Calculated properties

We ran r2SCAN on trigonal AgSbTeO$_6$ in #163 (absolute temperature 600 K) and found that its phonon frequency below which 50% of the heat is carried is 135 cm^-1 and its phonon frequency below which 90% of the heat is carried is 310 cm^-1.
We ran r2SCAN+rVV10 on monoclinic BaSeF in #12 (absolute temperature 300 K) and found that its phonon frequency below which 50% of the heat is carried is 51 cm^-1 and its phonon frequency below which 90% of the heat is carried is 106 cm^-1.
When cubic CuFe$_5$O$_8$ in #216 (absolute temperature 600 K) is calculated with r2SCAN+U, the phonon frequency below which 50% of the heat is carried is 55 cm^-1 and the phonon frequency below which 90% of the heat is carried is 205 cm^-1.
We ran r2SCAN+rVV10 on rhombohedral AlGeS in #166 (absolute temperature 600 K) and found that its phonon frequency below which 50% of the heat is carried is 68 cm^-1 and its phonon frequency below which 90% of the heat is carried is 175 cm^-1.
When monoclinic ZnMnSi$_2$O$_6$ in #15 (absolute temperature 600 K) is calculated with r2SCAN+U, the phonon frequency below which 50% of the heat is carried is 76 cm^-1 and the phonon frequency below which 90% of the heat is carried is 567 cm^-1.
When rhombohedral Sr$_3$CoInO$_6$ in #167 (absolute temperature 600 K) is calculated with r2SCAN+U, the phonon frequency below which 50% of the heat is carried is 63 cm^-1 and the phonon frequency below which 90% of the heat is carried is 178 cm^-1.
When Ba3SmInS6 in R-3c (at 600 K) is calculated with r2SCAN+rVV10, the phonon frequency below which 50% of the heat is carried is 35 cm^-1 and the phonon frequency below which 90% of the heat is carried is 128 cm^-1.
When orthorhombic Mg$_3$MnO$_4$ in #47 (absolute temperature 300 K) is calculated with r2SCAN+U, the phonon frequency below which 50% of the heat is carried is 95 cm^-1 and the phonon frequency below which 90% of the heat is carried is 314 cm^-1.
When Ba2V2O7 in P-1 (at 600 K) is calculated with r2SCAN, the phonon frequency below which 50% of the heat is carried is 39 cm^-1 and the phonon frequency below which 90% of the heat is carried is 114 cm^-1.
We ran r2SCAN on monoclinic Pb$_2$Ge(SeO$_3$)$_4$ in #14 (absolute temperature 600 K) and found that its phonon frequency below which 50% of the heat is carried is 30 cm^-1 and its phonon frequency below which 90% of the heat is carried is 198 cm^-1.
When triclinic La$_3$TaO$_7$ in #2 (absolute temperature 300 K) is calculated with r2SCAN, the phonon frequency below which 50% of the heat is carried is 54 cm^-1 and the phonon frequency below which 90% of the heat is carried is 158 cm^-1.
When monoclinic Pd$_2$SnO$_6$ in #12 (absolute temperature 600 K) is calculated with r2SCAN+rVV10, the phonon frequency below which 50% of the heat is carried is 115 cm^-1 and the phonon frequency below which 90% of the heat is carried is 239 cm^-1.
When rhombohedral GaMoF$_6$ in #148 (absolute temperature 600 K) is calculated with r2SCAN+U, the phonon frequency below which 50% of the heat is carried is 64 cm^-1 and the phonon frequency below which 90% of the heat is carried is 174 cm^-1.
We ran r2SCAN+U on monoclinic Fe$_3$B$_7$O$_{14}$ in #9 (absolute temperature 300 K) and found that its phonon frequency below which 50% of the heat is carried is 77 cm^-1 and its phonon frequency below which 90% of the heat is carried is 173 cm^-1.
When tetragonal CuAl$_3$P$_2$Se$_2$ in #115 (absolute temperature 600 K) is calculated with r2SCAN, the phonon frequency below which 50% of the heat is carried is 56 cm^-1 and the phonon frequency below which 90% of the heat is carried is 230 cm^-1.
We ran r2SCAN on hexagonal LiTaO$_2$ in #194 (absolute temperature 600 K) and found that its phonon frequency below which 50% of the heat is carried is 156 cm^-1 and its phonon frequency below which 90% of the heat is carried is 232 cm^-1.